DFT results

Sc4ZrAg3 (P4/mmm) by r²SCAN => shear elastic modulus 22.6 GPa, Young's modulus E 61.7 GPa, transverse contraction ratio 0.36, density ρ 5.91 g/cc, inverse volume compressibility 75.5 GPa, universal anisotropy index A^U 7.1
Y3Au3Bi4 (I-43d), samarium atom occupying an yttrium lattice site, at the chemical potential limit most favorable to the defect by r2SCAN+rVV10 with HSE06 band edges => formation energy for EF in the middle of the band gap 0.06 eV
K2La2SnS6 (C2/m) by r2SCAN+rVV10 shifted to the HSE06 gap => calculated onset energy in excess of the band gap Eg 0.24 eV, photon energy at which the direct absorption coefficient reaches 10 μm⁻¹ 2.77 eV, absorption coefficient at 589 nm from direct transitions 0.00 per μm, ideal solar conversion efficiency of a 0.5 micron thick PV cell without phonon-assisted absorption 9.6 %
Mg2CuIn3 (Cmcm) by r²SCAN => Vzz(Mg) 0.81 ×10²¹ V/m², (Vxx − Vyy)/Vzz at the Mg site 0.21, Mg quadrupolar coupling magnitude 3.90 MHz, maximum magnesium nuclear quadrupole resonance (NQR) frequency 1.16 MHz, Vzz(Cu) 1.75 ×10²¹ V/m², (Vxx − Vyy)/Vzz at the Cu site 0.43
C20H16MnN6O10 (P-1) by r2SCAN+rVV10 => electron DOS mass mde 6.5 m₀, effective density of states for electrons at T = 300 K 4.2e+20 per cm³, energy separation to the next conduction band of the same spin 0.01 eV, energy offset to the CBM of the other spin channel 0.01 eV, mh* 36 m₀, density of states effective mass of holes 11 m₀
Ca2CuAl (Amm2) by r²SCAN => bulk modulus B 36 GPa
WMoSe3S (P3m1) by r2SCAN+rVV10 => bulk modulus B 53 GPa
Fe32AsSe8S23 (Cm) by r²SCAN => site magnetic moment (max.) 3.00 Bohr magnetons, abs((N_↑ − N_↓)/(N_↑ + N_↓)) at EF 0.00 %, E(lowest non-FM order) − E(FM) -322 meV per magnetic atom
Ir3GeB (P21/m) by r²SCAN => bulk modulus B 273 GPa
Cs4Fe2O5 (C2/c) by HSE06 => largest magnitude of the magnetisation integrated over one Fe-centred atomic sphere 3.66 Bohr magnetons, largest magnitude of the magnetisation integrated over one O-centred atomic sphere 0.24 Bohr magnetons
TlNbOCl4 (Pbca) by r2SCAN+rVV10 => Vzz(Tl) 5.06 ×10²¹ V/m², (Vxx − Vyy)/Vzz at the Tl site 0.91, Vzz(Nb) -15.3 ×10²¹ V/m², (Vxx − Vyy)/Vzz at the Nb site 0.11, Nb quadrupolar coupling magnitude 119 MHz, maximum niobium nuclear quadrupole resonance (NQR) frequency 19.7 MHz
SnCd2Zn3Te6 (P3m1) by rVV10 => V/N 34.5 Å³/atom